Computed values

According to r2SCAN+SOC, holes in HgCdS2 in Pna21 (remark: The undoped crystal's own electrons and holes change the coefficient by 10 μV/K or more up to 10¹⁹ per cm³ at 900 K, and the second set's often at heavier doping and lower temperature too. Those values hang on the gap, and on giving electrons and holes the same relaxation time. r2SCAN usually makes a gap too narrow. HSE06 gives these bands a gap of 1.33 eV) has a thermoelectric power (TEP) at 600 K with doping of 1e+18 per cubic centimetre of 659 uV/K, a thermoelectric power (TEP) at 600 K with doping of 1e+19 per cubic centimetre of 466 uV/K, a thermoelectric power (TEP) at 600 K with doping of 1e+20 per cubic centimetre of 273 uV/K and a thermoelectric power (TEP) at 600 K with doping of 1e+21 per cubic centimetre of 109 uV/K.
According to r2SCAN+SOC, conduction electrons in Au2BaF12 in P-4m2 has a thermoelectric power (TEP) at 600 K with doping of 1e+18 per cubic centimetre of -732 uV/K, a thermoelectric power (TEP) at 600 K with doping of 1e+19 per cubic centimetre of -533 uV/K, a thermoelectric power (TEP) at 600 K with doping of 1e+20 per cubic centimetre of -336 uV/K and a thermoelectric power (TEP) at 600 K with doping of 1e+21 per cubic centimetre of -146 uV/K.
At the r2SCAN+SOC level, p-type conduction in Ga2S3 in Imm2 shows a thermoelectric power (TEP) at 600 K with doping of 1e+18 per cubic centimetre of 674 uV/K, a thermoelectric power (TEP) at 600 K with doping of 1e+19 per cubic centimetre of 476 uV/K, a thermoelectric power (TEP) at 600 K with doping of 1e+20 per cubic centimetre of 282 uV/K and a thermoelectric power (TEP) at 600 K with doping of 1e+21 per cubic centimetre of 110 uV/K.
According to HSE06+SOC, electrons in KCdCl3 in Pnma has a thermoelectric power (TEP) at 600 K with doping of 1e+18 per cubic centimetre of -472 uV/K, a thermoelectric power (TEP) at 600 K with doping of 1e+19 per cubic centimetre of -278 uV/K and a thermoelectric power (TEP) at 600 K with doping of 1e+20 per cubic centimetre of -109 uV/K.
At the r2SCAN+SOC level, p-type conduction in MnAgO4 in P21/c (remark: The undoped crystal's own electrons and holes change the coefficient by 10 μV/K or more up to 10¹⁸ per cm³ at 600 K and up to 10²⁰ at 900 K, and the second set's often at heavier doping and lower temperature too. Those values hang on the gap, and on giving electrons and holes the same relaxation time. r2SCAN usually makes a gap too narrow. HSE06 gives these bands a gap of 1.41 eV) shows a thermoelectric power (TEP) at 600 K with doping of 1e+18 per cubic centimetre of 505 uV/K, a thermoelectric power (TEP) at 600 K with doping of 1e+19 per cubic centimetre of 518 uV/K, a thermoelectric power (TEP) at 600 K with doping of 1e+20 per cubic centimetre of 325 uV/K and a thermoelectric power (TEP) at 600 K with doping of 1e+21 per cubic centimetre of 135 uV/K.
According to HSE06+SOC, p-type conduction in Rb2SiS3 in C2/m has a thermoelectric power (TEP) at 600 K with doping of 1e+18 per cubic centimetre of 755 uV/K, a thermoelectric power (TEP) at 600 K with doping of 1e+19 per cubic centimetre of 556 uV/K, a thermoelectric power (TEP) at 600 K with doping of 1e+20 per cubic centimetre of 359 uV/K and a thermoelectric power (TEP) at 600 K with doping of 1e+21 per cubic centimetre of 169 uV/K.
At the r2SCAN+SOC level, holes in PdBr2 in C2/c (remark: The undoped crystal's own electrons and holes change the coefficient by 10 μV/K or more up to 10¹⁸ per cm³ at 600 K and up to 10¹⁹ at 900 K, and the second set's often at heavier doping and lower temperature too. Those values, of which some even have their sign reversed, hang on the gap, and on giving electrons and holes the same relaxation time. r2SCAN usually makes a gap too narrow. HSE06 gives these bands a gap of 1.84 eV) shows a thermoelectric power (TEP) at 600 K with doping of 1e+18 per cubic centimetre of 626 uV/K, a thermoelectric power (TEP) at 600 K with doping of 1e+19 per cubic centimetre of 513 uV/K, a thermoelectric power (TEP) at 600 K with doping of 1e+20 per cubic centimetre of 321 uV/K and a thermoelectric power (TEP) at 600 K with doping of 1e+21 per cubic centimetre of 154 uV/K.
At the r2SCAN+SOC level, p-type conduction in HgCs2O2 in I4/mmm shows a thermoelectric power (TEP) at 600 K with doping of 1e+18 per cubic centimetre of 792 uV/K, a thermoelectric power (TEP) at 600 K with doping of 1e+19 per cubic centimetre of 594 uV/K, a thermoelectric power (TEP) at 600 K with doping of 1e+20 per cubic centimetre of 396 uV/K and a thermoelectric power (TEP) at 600 K with doping of 1e+21 per cubic centimetre of 204 uV/K.
At the r2SCAN+SOC level, electrons in Cu2CdSiS4 in Pmn21 shows a thermoelectric power (TEP) at 600 K with doping of 1e+18 per cubic centimetre of -401 uV/K, a thermoelectric power (TEP) at 600 K with doping of 1e+19 per cubic centimetre of -212 uV/K and a thermoelectric power (TEP) at 600 K with doping of 1e+20 per cubic centimetre of -74 uV/K.
According to HSE06+SOC, p-type conduction in TiSrBaSe4 in P21/m has a thermoelectric power (TEP) at 600 K with doping of 1e+18 per cubic centimetre of 684 uV/K, a thermoelectric power (TEP) at 600 K with doping of 1e+19 per cubic centimetre of 485 uV/K, a thermoelectric power (TEP) at 600 K with doping of 1e+20 per cubic centimetre of 287 uV/K and a thermoelectric power (TEP) at 600 K with doping of 1e+21 per cubic centimetre of 96 uV/K.
According to HSE06+SOC, holes in Sn2Sb2Te5 in P-3m1 has a thermoelectric power (TEP) at 600 K with doping of 1e+18 per cubic centimetre of 208 uV/K, a thermoelectric power (TEP) at 600 K with doping of 1e+19 per cubic centimetre of 331 uV/K and a thermoelectric power (TEP) at 600 K with doping of 1e+20 per cubic centimetre of 197 uV/K.
At the r2SCAN+SOC level, conduction electrons in InBa2AsS5 in Cmc21 shows a thermoelectric power (TEP) at 600 K with doping of 1e+18 per cubic centimetre of -645 uV/K, a thermoelectric power (TEP) at 600 K with doping of 1e+19 per cubic centimetre of -446 uV/K, a thermoelectric power (TEP) at 600 K with doping of 1e+20 per cubic centimetre of -250 uV/K and a thermoelectric power (TEP) at 600 K with doping of 1e+21 per cubic centimetre of -60 uV/K.
According to r2SCAN+SOC, p-type conduction in alpha-AlCuCl4 (remark: The holes are so heavy that they may hop rather than move in bands, which the calculation assumes) has a thermoelectric power (TEP) at 600 K with doping of 1e+18 per cubic centimetre of 821 uV/K, a thermoelectric power (TEP) at 600 K with doping of 1e+19 per cubic centimetre of 623 uV/K, a thermoelectric power (TEP) at 600 K with doping of 1e+20 per cubic centimetre of 425 uV/K and a thermoelectric power (TEP) at 600 K with doping of 1e+21 per cubic centimetre of 232 uV/K.
According to HSE06+SOC, p-type conduction in Nb2P4O15 in P21 (remark: The holes are so heavy that they may hop rather than move in bands, which the calculation assumes) has a thermoelectric power (TEP) at 600 K with doping of 1e+18 per cubic centimetre of 809 uV/K, a thermoelectric power (TEP) at 600 K with doping of 1e+19 per cubic centimetre of 611 uV/K, a thermoelectric power (TEP) at 600 K with doping of 1e+20 per cubic centimetre of 412 uV/K and a thermoelectric power (TEP) at 600 K with doping of 1e+21 per cubic centimetre of 215 uV/K.
According to HSE06+SOC, holes in CaZr(BO3)2 in R-3 has a thermoelectric power (TEP) at 600 K with doping of 1e+18 per cubic centimetre of 796 uV/K, a thermoelectric power (TEP) at 600 K with doping of 1e+19 per cubic centimetre of 598 uV/K, a thermoelectric power (TEP) at 600 K with doping of 1e+20 per cubic centimetre of 400 uV/K and a thermoelectric power (TEP) at 600 K with doping of 1e+21 per cubic centimetre of 207 uV/K.
According to r2SCAN+SOC, conduction electrons in Au2SeS in Cm (remark: The undoped crystal's own electrons and holes change the coefficient by 10 μV/K or more up to 10¹⁸ per cm³ at 300 K, up to 10¹⁹ at 600 K and up to 10²⁰ at 900 K, and the second set's often at heavier doping and lower temperature too. Those values hang on the gap, and on giving electrons and holes the same relaxation time. r2SCAN usually makes a gap too narrow. HSE06 gives these bands a gap of 0.55 eV) has a thermoelectric power (TEP) at 600 K with doping of 1e+18 per cubic centimetre of -138 uV/K, a thermoelectric power (TEP) at 600 K with doping of 1e+19 per cubic centimetre of -233 uV/K, a thermoelectric power (TEP) at 600 K with doping of 1e+20 per cubic centimetre of -161 uV/K and a thermoelectric power (TEP) at 600 K with doping of 1e+21 per cubic centimetre of -47 uV/K.
At the HSE06+SOC level, p-type conduction in Zn2SiO4 phase III shows a thermoelectric power (TEP) at 600 K with doping of 1e+18 per cubic centimetre of 744 uV/K, a thermoelectric power (TEP) at 600 K with doping of 1e+19 per cubic centimetre of 546 uV/K, a thermoelectric power (TEP) at 600 K with doping of 1e+20 per cubic centimetre of 351 uV/K and a thermoelectric power (TEP) at 600 K with doping of 1e+21 per cubic centimetre of 177 uV/K.
According to r2SCAN+SOC, conduction electrons in YKTe2 in R-3m has a thermoelectric power (TEP) at 600 K with doping of 1e+18 per cubic centimetre of -630 uV/K, a thermoelectric power (TEP) at 600 K with doping of 1e+19 per cubic centimetre of -432 uV/K, a thermoelectric power (TEP) at 600 K with doping of 1e+20 per cubic centimetre of -240 uV/K and a thermoelectric power (TEP) at 600 K with doping of 1e+21 per cubic centimetre of -87 uV/K.
According to r2SCAN+SOC, p-type conduction in RhInBa3O6 in R-3c has a thermoelectric power (TEP) at 600 K with doping of 1e+18 per cubic centimetre of 788 uV/K, a thermoelectric power (TEP) at 600 K with doping of 1e+19 per cubic centimetre of 589 uV/K, a thermoelectric power (TEP) at 600 K with doping of 1e+20 per cubic centimetre of 391 uV/K and a thermoelectric power (TEP) at 600 K with doping of 1e+21 per cubic centimetre of 190 uV/K.
According to HSE06+SOC, conduction electrons in AlGaCaSe4 in P4/nbm has a thermoelectric power (TEP) at 600 K with doping of 1e+18 per cubic centimetre of -577 uV/K, a thermoelectric power (TEP) at 600 K with doping of 1e+19 per cubic centimetre of -381 uV/K, a thermoelectric power (TEP) at 600 K with doping of 1e+20 per cubic centimetre of -204 uV/K and a thermoelectric power (TEP) at 600 K with doping of 1e+21 per cubic centimetre of -87 uV/K.
According to HSE06+SOC, electrons in Cd4ZnO5 in R3m has a thermoelectric power (TEP) at 600 K with doping of 1e+18 per cubic centimetre of -363 uV/K, a thermoelectric power (TEP) at 600 K with doping of 1e+19 per cubic centimetre of -179 uV/K and a thermoelectric power (TEP) at 600 K with doping of 1e+20 per cubic centimetre of -59 uV/K.
According to HSE06+SOC, conduction electrons in ZrPbO3 in Imma has a thermoelectric power (TEP) at 600 K with doping of 1e+18 per cubic centimetre of -456 uV/K, a thermoelectric power (TEP) at 600 K with doping of 1e+19 per cubic centimetre of -262 uV/K and a thermoelectric power (TEP) at 600 K with doping of 1e+20 per cubic centimetre of -100 uV/K.
At the HSE06+SOC level, p-type conduction in PdCaP2O7 in Imma shows a thermoelectric power (TEP) at 600 K with doping of 1e+18 per cubic centimetre of 700 uV/K, a thermoelectric power (TEP) at 600 K with doping of 1e+19 per cubic centimetre of 501 uV/K, a thermoelectric power (TEP) at 600 K with doping of 1e+20 per cubic centimetre of 301 uV/K and a thermoelectric power (TEP) at 600 K with doping of 1e+21 per cubic centimetre of 86 uV/K.
According to HSE06+SOC, p-type conduction in C10H16Ag2I4N4 in P-1 has a thermoelectric power (TEP) at 600 K with doping of 1e+18 per cubic centimetre of 672 uV/K, a thermoelectric power (TEP) at 600 K with doping of 1e+19 per cubic centimetre of 474 uV/K, a thermoelectric power (TEP) at 600 K with doping of 1e+20 per cubic centimetre of 276 uV/K and a thermoelectric power (TEP) at 600 K with doping of 1e+21 per cubic centimetre of 79 uV/K.
At the r2SCAN+SOC level, holes in Ba2SnTe2S2 in P21/m (remark: The undoped crystal's own electrons and holes change the coefficient by 10 μV/K or more up to 10¹⁸ per cm³ at 900 K, and the second set's often at heavier doping and lower temperature too. Those values hang on the gap, and on giving electrons and holes the same relaxation time. r2SCAN usually makes a gap too narrow. HSE06 gives these bands a gap of 1.30 eV) shows a thermoelectric power (TEP) at 600 K with doping of 1e+18 per cubic centimetre of 531 uV/K, a thermoelectric power (TEP) at 600 K with doping of 1e+19 per cubic centimetre of 335 uV/K, a thermoelectric power (TEP) at 600 K with doping of 1e+20 per cubic centimetre of 159 uV/K and a thermoelectric power (TEP) at 600 K with doping of 1e+21 per cubic centimetre of 42 uV/K.
According to HSE06+SOC, electrons in Mg3ZnO4 in Pmmm has a thermoelectric power (TEP) at 600 K with doping of 1e+18 per cubic centimetre of -442 uV/K, a thermoelectric power (TEP) at 600 K with doping of 1e+19 per cubic centimetre of -248 uV/K and a thermoelectric power (TEP) at 600 K with doping of 1e+20 per cubic centimetre of -90 uV/K.
At the r2SCAN+SOC level, conduction electrons in Nb2SnO6 in R3 (remark: The electrons are so heavy that they may hop rather than move in bands, which the calculation assumes) shows a thermoelectric power (TEP) at 600 K with doping of 1e+18 per cubic centimetre of -752 uV/K, a thermoelectric power (TEP) at 600 K with doping of 1e+19 per cubic centimetre of -554 uV/K, a thermoelectric power (TEP) at 600 K with doping of 1e+20 per cubic centimetre of -354 uV/K and a thermoelectric power (TEP) at 600 K with doping of 1e+21 per cubic centimetre of -143 uV/K.
At the r2SCAN+SOC level, holes in RbAsO2 in Pbcm (remark: The holes are so heavy that they may hop rather than move in bands, which the calculation assumes) shows a thermoelectric power (TEP) at 600 K with doping of 1e+18 per cubic centimetre of 823 uV/K, a thermoelectric power (TEP) at 600 K with doping of 1e+19 per cubic centimetre of 625 uV/K, a thermoelectric power (TEP) at 600 K with doping of 1e+20 per cubic centimetre of 426 uV/K and a thermoelectric power (TEP) at 600 K with doping of 1e+21 per cubic centimetre of 230 uV/K.
According to r2SCAN+SOC, conduction electrons in MgSi2B12 in Pnma has a thermoelectric power (TEP) at 600 K with doping of 1e+18 per cubic centimetre of -611 uV/K, a thermoelectric power (TEP) at 600 K with doping of 1e+19 per cubic centimetre of -413 uV/K, a thermoelectric power (TEP) at 600 K with doping of 1e+20 per cubic centimetre of -224 uV/K and a thermoelectric power (TEP) at 600 K with doping of 1e+21 per cubic centimetre of -85 uV/K.
According to r2SCAN+SOC, electrons in Y3GaO6 in Cmc21 has a thermoelectric power (TEP) at 600 K with doping of 1e+18 per cubic centimetre of -492 uV/K, a thermoelectric power (TEP) at 600 K with doping of 1e+19 per cubic centimetre of -296 uV/K and a thermoelectric power (TEP) at 600 K with doping of 1e+20 per cubic centimetre of -123 uV/K.
At the HSE06+SOC level, p-type conduction in Cu3Ba2P4 in Ibam shows a thermoelectric power (TEP) at 600 K with doping of 1e+18 per cubic centimetre of -3 uV/K, a thermoelectric power (TEP) at 600 K with doping of 1e+19 per cubic centimetre of -3 uV/K, a thermoelectric power (TEP) at 600 K with doping of 1e+20 per cubic centimetre of -4 uV/K and a thermoelectric power (TEP) at 600 K with doping of 1e+21 per cubic centimetre of -12 uV/K.
According to HSE06+SOC, p-type conduction in P2O5 in Fdd2 (remark: The holes are so heavy that they may hop rather than move in bands, which the calculation assumes) has a thermoelectric power (TEP) at 600 K with doping of 1e+18 per cubic centimetre of 860 uV/K, a thermoelectric power (TEP) at 600 K with doping of 1e+19 per cubic centimetre of 661 uV/K, a thermoelectric power (TEP) at 600 K with doping of 1e+20 per cubic centimetre of 463 uV/K and a thermoelectric power (TEP) at 600 K with doping of 1e+21 per cubic centimetre of 268 uV/K.